Calculated properties

AgCuAl2S4 (I-42m), electrons
functional: r2SCAN + SOC
Seebeck coefficient at 900 K (doping 1e+18 per cm³): -466 μV/K
Seebeck coefficient at 900 K (doping 1e+19 per cm³): -272 μV/K
Seebeck coefficient at 900 K (doping 1e+20 per cm³): -111 μV/K

YIrAl4Si2 (P4/mmm)
functional: r2SCAN+SOC
volume: 17.7 Å³/atom

TiN(001)/lithium niobate-structured LiNbO3(11−20)
functional: r2SCAN+rVV10
remark: this method failed a lab check: a work of adhesion's change between two substrates
work of separation: 1.67 J/m²
work of adhesion (at most twice the metal's surface energy): 1.67 J/m²
contact angle: 93.7 degrees

niobium oxide (Nb2O5) (P212121, #19)
functional: r2SCAN + SOC
r2SCAN gap with the coupling: 3.54 eV
experimental value: Nb2O5 (phase not stated): band gap 3.4 eV (n-type)

Sr6GeO8 (Fm-3m)
functional: r2SCAN shifted to the HSE06 gap
onset of direct absorption at 10 per μm: 5.54 eV
direct absorption at 589 nm: 0.00 per μm
efficiency of an ideal solar cell 0.5 μm thick by direct absorption: 1.8 %

Zr-W-Fe compound ZrWFe2 (P4/mmm, #123)
functional: HSE06 hybrid DFT
remark: doubtful
lowest optical phonon at the zone centre (negative if imaginary): -87.76 cm⁻¹

W2SeS3 (P-6m2, #187)
functional: HSE06 + SOC
undoped conductivity over relaxation time (600 K): 0.00012 ×10¹⁸ per Ω m s
undoped conductivity over relaxation time (900 K): 0.0078 ×10¹⁸ per Ω m s

Ti10CuSn6 (P-31m)
functional: r2SCAN meta-GGA
bulk modulus: 112 GPa